Computed values

| Crystal | Symmetry | Method | Remark | Result |
|---|---|---|---|---|
| HgMn2MgSTe3 | Pm | PET-OMat-S (machine-learned potential) | not the ground state | unit cell volume (8 atoms) 248.3 Å³; volume per atom 31.03 Å³ |
| BiNSe2F6 | Cmmm | LDA | doubtful: it relaxed to a cell whose proportions differ from the given one's by over 8% | unit cell volume (20 atoms) 315.6 Å³ |